| Crystal | Symmetry | Method | Result |
|---|---|---|---|
| La2CN2O2 | P-3m1 | r²SCAN | cell volume V (Z = 1) 116.4 Å³ |
| Ta2TiMoSi4 | Pmm2 | LDA | unit cell volume 118.2 Å³; number of formula units Z 1 |